First-principles data

With r²SCAN, we obtain for NbFe₄Pd [No. 216] a Drude plasma frequency of 2.78 eV, a square root of the mean-square Fermi velocity of 3.36 ×10⁵ m/s, a ρλ of 25.7 ×10⁻¹⁶ Ω m² and a spin polarization P of the electric current of 55 %. Calculations on La₃Pt₂Ag₂Ge₄ [No. 71] with r²SCAN yield a Drude plasma frequency of 3.63 eV, a square root of the mean-square Fermi velocity of 4.39 ×10⁵ m/s, a ρλ of 17.8 ×10⁻¹⁶ Ω m², a plasma frequency along the direction where it is lowest of 2.99 eV, a highest plasma frequency ω_p in any direction of 3.95 eV and a ρ × λ (best axis) of 15.9 ×10⁻¹⁶ Ω m². Calculations on TiMn₆Al₆ [No. 44] with r²SCAN yield a Drude plasma frequency of 1.74 eV, a square root of the mean-square Fermi velocity of 2.33 ×10⁵ m/s, a ρλ of 39.7 ×10⁻¹⁶ Ω m², a plasma frequency along the direction where it is lowest of 1.53 eV, a highest plasma frequency ω_p in any direction of 2.05 eV and a ρ × λ (best axis) of 30.2 ×10⁻¹⁶ Ω m². With r2SCAN+rVV10, we obtain for Ba₂GaTe [No. 63] a Drude plasma frequency of 0.37 eV, a square root of the mean-square Fermi velocity of 1.91 ×10⁵ m/s, a ρλ of 834 ×10⁻¹⁶ Ω m², a plasma frequency along the direction where it is lowest of 0.11 eV, a highest plasma frequency ω_p in any direction of 0.50 eV and a ρ × λ (best axis) of 526 ×10⁻¹⁶ Ω m². With r²SCAN, we obtain for Fe₃AuAl₄ [No. 123] a Drude plasma frequency of 3.65 eV, a square root of the mean-square Fermi velocity of 3.12 ×10⁵ m/s, a ρλ of 15.9 ×10⁻¹⁶ Ω m², a plasma frequency along the direction where it is lowest of 2.76 eV, a highest plasma frequency ω_p in any direction of 4.02 eV and a ρ × λ (best axis) of 13.7 ×10⁻¹⁶ Ω m². With r²SCAN, we obtain for Tm₃Cu₄Si₄ [No. 71] a Drude plasma frequency of 3.27 eV, a square root of the mean-square Fermi velocity of 5.79 ×10⁵ m/s, a ρλ of 28.9 ×10⁻¹⁶ Ω m², a plasma frequency along the direction where it is lowest of 2.51 eV, a highest plasma frequency ω_p in any direction of 4.07 eV and a ρ × λ (best axis) of 20.7 ×10⁻¹⁶ Ω m². With r²SCAN, we obtain for Mg₂HfPt₃ [No. 164] a Drude plasma frequency of 5.75 eV, a square root of the mean-square Fermi velocity of 6.90 ×10⁵ m/s, a ρλ of 10.8 ×10⁻¹⁶ Ω m², a plasma frequency along the direction where it is lowest of 5.61 eV, a highest plasma frequency ω_p in any direction of 5.81 eV and a ρ × λ (best axis) of 10.6 ×10⁻¹⁶ Ω m². Calculations on HfZrNiAs [P21/m] with r²SCAN yield a Drude plasma frequency of 2.81 eV, a square root of the mean-square Fermi velocity of 3.35 ×10⁵ m/s, a ρλ of 22.9 ×10⁻¹⁶ Ω m², a plasma frequency along the direction where it is lowest of 1.70 eV, a highest plasma frequency ω_p in any direction of 4.00 eV and a ρ × λ (best axis) of 12.4 ×10⁻¹⁶ Ω m². With r²SCAN, we obtain for CoGa3 [Pnma] a Drude plasma frequency of 3.48 eV, a square root of the mean-square Fermi velocity of 3.96 ×10⁵ m/s, a ρλ of 18.0 ×10⁻¹⁶ Ω m², a plasma frequency along the direction where it is lowest of 3.29 eV, a highest plasma frequency ω_p in any direction of 3.73 eV and a ρ × λ (best axis) of 16.3 ×10⁻¹⁶ Ω m². With r²SCAN, we obtain for NpPd2Si2 [I4/mmm] a Drude plasma frequency of 4.02 eV, a square root of the mean-square Fermi velocity of 4.42 ×10⁵ m/s, a ρλ of 14.1 ×10⁻¹⁶ Ω m², a plasma frequency along the direction where it is lowest of 3.66 eV, a highest plasma frequency ω_p in any direction of 4.67 eV and a ρ × λ (best axis) of 10.8 ×10⁻¹⁶ Ω m². Calculations on Pu₅Ru₃ [No. 140] with r²SCAN yield a Drude plasma frequency of 1.93 eV, a square root of the mean-square Fermi velocity of 1.40 ×10⁵ m/s, a ρλ of 24.8 ×10⁻¹⁶ Ω m² and a spin polarization P of the electric current of -45 %. Calculations on Cr4GeC2S [P-6m2] with r²SCAN yield a Drude plasma frequency of 2.50 eV, a square root of the mean-square Fermi velocity of 2.92 ×10⁵ m/s, a ρλ of 27.3 ×10⁻¹⁶ Ω m², a plasma frequency along the direction where it is lowest of 0.97 eV, a highest plasma frequency ω_p in any direction of 2.98 eV and a ρ × λ (best axis) of 20.1 ×10⁻¹⁶ Ω m². With r²SCAN, we obtain for CaYAg₂Ga₄ [No. 38] a Drude plasma frequency of 3.63 eV, a square root of the mean-square Fermi velocity of 6.11 ×10⁵ m/s, a ρλ of 24.6 ×10⁻¹⁶ Ω m², a plasma frequency along the direction where it is lowest of 3.13 eV, a highest plasma frequency ω_p in any direction of 3.92 eV and a ρ × λ (best axis) of 20.9 ×10⁻¹⁶ Ω m². Calculations on SrMnCoP₂ [No. 119] with r²SCAN yield a Drude plasma frequency of 2.80 eV, a square root of the mean-square Fermi velocity of 4.02 ×10⁵ m/s, a ρλ of 27.5 ×10⁻¹⁶ Ω m², a plasma frequency along the direction where it is lowest of 2.76 eV, a highest plasma frequency ω_p in any direction of 2.81 eV and a ρ × λ (best axis) of 27.2 ×10⁻¹⁶ Ω m². With r²SCAN, we obtain for Pd4CuGa [Cmmm] a Drude plasma frequency of 5.55 eV, a square root of the mean-square Fermi velocity of 7.15 ×10⁵ m/s, a ρλ of 12.1 ×10⁻¹⁶ Ω m², a plasma frequency along the direction where it is lowest of 4.77 eV, a highest plasma frequency ω_p in any direction of 6.24 eV and a ρ × λ (best axis) of 9.91 ×10⁻¹⁶ Ω m². Calculations on SrLaAu10 [Pmmm] with r²SCAN yield a Drude plasma frequency of 5.00 eV, a square root of the mean-square Fermi velocity of 6.98 ×10⁵ m/s, a ρλ of 15.2 ×10⁻¹⁶ Ω m², a plasma frequency along the direction where it is lowest of 3.57 eV, a highest plasma frequency ω_p in any direction of 6.86 eV and a ρ × λ (best axis) of 8.88 ×10⁻¹⁶ Ω m². Calculations on Ca₄Ir [No. 141] with r²SCAN yield a Drude plasma frequency of 2.78 eV, a square root of the mean-square Fermi velocity of 4.47 ×10⁵ m/s, a ρλ of 29.4 ×10⁻¹⁶ Ω m², a plasma frequency along the direction where it is lowest of 2.57 eV, a highest plasma frequency ω_p in any direction of 3.15 eV and a ρ × λ (best axis) of 22.4 ×10⁻¹⁶ Ω m². With r²SCAN, we obtain for ZrIrIn₅ [No. 123] a Drude plasma frequency of 5.00 eV, a square root of the mean-square Fermi velocity of 7.50 ×10⁵ m/s, a ρλ of 15.4 ×10⁻¹⁶ Ω m², a plasma frequency along the direction where it is lowest of 3.64 eV, a highest plasma frequency ω_p in any direction of 5.56 eV and a ρ × λ (best axis) of 12.6 ×10⁻¹⁶ Ω m². With r²SCAN, we obtain for HfPd9Zn2 [P4/mmm] a Drude plasma frequency of 4.35 eV, a square root of the mean-square Fermi velocity of 3.58 ×10⁵ m/s, a ρλ of 11.3 ×10⁻¹⁶ Ω m², a plasma frequency along the direction where it is lowest of 3.33 eV, a highest plasma frequency ω_p in any direction of 4.78 eV and a ρ × λ (best axis) of 9.90 ×10⁻¹⁶ Ω m². Calculations on CoNiPt [No. 44] with r²SCAN yield a Drude plasma frequency of 6.05 eV, a square root of the mean-square Fermi velocity of 5.06 ×10⁵ m/s, a ρλ of 8.39 ×10⁻¹⁶ Ω m², a plasma frequency along the direction where it is lowest of 5.42 eV, a highest plasma frequency ω_p in any direction of 6.95 eV and a ρ × λ (best axis) of 5.58 ×10⁻¹⁶ Ω m². Calculations on BaSr₂Ga [No. 63] with r²SCAN yield a Drude plasma frequency of 0.94 eV, a square root of the mean-square Fermi velocity of 2.47 ×10⁵ m/s, a ρλ of 165 ×10⁻¹⁶ Ω m², a plasma frequency along the direction where it is lowest of 0.92 eV, a highest plasma frequency ω_p in any direction of 0.96 eV and a ρ × λ (best axis) of 162 ×10⁻¹⁶ Ω m². Calculations on Li₃Sr₂HgSb₄ [No. 115] with r2SCAN+rVV10 yield a Drude plasma frequency of 4.50 eV, a square root of the mean-square Fermi velocity of 15.7 ×10⁵ m/s, a ρλ of 38.1 ×10⁻¹⁶ Ω m², a plasma frequency along the direction where it is lowest of 0.24 eV, a highest plasma frequency ω_p in any direction of 5.51 eV and a ρ × λ (best axis) of 25.4 ×10⁻¹⁶ Ω m². With r²SCAN, we obtain for Sc₈RhPt₂ [No. 12] a Drude plasma frequency of 1.81 eV, a square root of the mean-square Fermi velocity of 1.75 ×10⁵ m/s, a ρλ of 29.1 ×10⁻¹⁶ Ω m², a plasma frequency along the direction where it is lowest of 1.53 eV, a highest plasma frequency ω_p in any direction of 1.97 eV and a ρ × λ (best axis) of 26.2 ×10⁻¹⁶ Ω m². With r²SCAN, we obtain for InCr₂S₄ [No. 227] a Drude plasma frequency of 2.26 eV, a square root of the mean-square Fermi velocity of 3.62 ×10⁵ m/s, a ρλ of 36.8 ×10⁻¹⁶ Ω m² and a spin polarization P of the electric current of 37 %. Calculations on Ca5Al2Sn5 [C2/m] with r²SCAN yield a Drude plasma frequency of 2.09 eV, a square root of the mean-square Fermi velocity of 5.09 ×10⁵ m/s, a ρλ of 62.6 ×10⁻¹⁶ Ω m², a plasma frequency along the direction where it is lowest of 1.41 eV, a highest plasma frequency ω_p in any direction of 2.59 eV and a ρ × λ (best axis) of 43.8 ×10⁻¹⁶ Ω m². With r²SCAN, we obtain for Ti6NiRh [I4/mmm] a Drude plasma frequency of 3.29 eV, a square root of the mean-square Fermi velocity of 2.43 ×10⁵ m/s, a ρλ of 12.0 ×10⁻¹⁶ Ω m², a plasma frequency along the direction where it is lowest of 2.81 eV, a highest plasma frequency ω_p in any direction of 3.50 eV and a ρ × λ (best axis) of 10.8 ×10⁻¹⁶ Ω m². With r²SCAN, we obtain for La₂YAg₆ [No. 191] a Drude plasma frequency of 4.32 eV, a square root of the mean-square Fermi velocity of 4.70 ×10⁵ m/s, a ρλ of 13.5 ×10⁻¹⁶ Ω m², a plasma frequency along the direction where it is lowest of 3.51 eV, a highest plasma frequency ω_p in any direction of 4.67 eV and a ρ × λ (best axis) of 12.2 ×10⁻¹⁶ Ω m². Calculations on Nb₁₅Rh [No. 221] with r²SCAN yield a Drude plasma frequency of 6.61 eV, a square root of the mean-square Fermi velocity of 5.36 ×10⁵ m/s and a ρλ of 6.61 ×10⁻¹⁶ Ω m². Calculations on Ag₃Zn₂Ga₄ [No. 156] with r²SCAN yield a Drude plasma frequency of 7.15 eV, a square root of the mean-square Fermi velocity of 11.2 ×10⁵ m/s, a ρλ of 11.6 ×10⁻¹⁶ Ω m², a plasma frequency along the direction where it is lowest of 6.42 eV, a highest plasma frequency ω_p in any direction of 7.50 eV and a ρ × λ (best axis) of 10.5 ×10⁻¹⁶ Ω m². Calculations on Mg₄Pt₂Au₃ [No. 12] with r²SCAN yield a Drude plasma frequency of 6.18 eV, a square root of the mean-square Fermi velocity of 9.99 ×10⁵ m/s, a ρλ of 13.5 ×10⁻¹⁶ Ω m², a plasma frequency along the direction where it is lowest of 5.78 eV, a highest plasma frequency ω_p in any direction of 6.56 eV and a ρ × λ (best axis) of 12.2 ×10⁻¹⁶ Ω m². Calculations on Au₇Al [No. 225] with r²SCAN yield a Drude plasma frequency of 6.98 eV, a square root of the mean-square Fermi velocity of 10.6 ×10⁵ m/s and a ρλ of 11.2 ×10⁻¹⁶ Ω m². Calculations on BaPt2In2 [P4/nmm] with r²SCAN yield a Drude plasma frequency of 4.44 eV, a square root of the mean-square Fermi velocity of 5.88 ×10⁵ m/s, a ρλ of 15.5 ×10⁻¹⁶ Ω m², a plasma frequency along the direction where it is lowest of 2.89 eV, a highest plasma frequency ω_p in any direction of 5.04 eV and a ρ × λ (best axis) of 11.8 ×10⁻¹⁶ Ω m².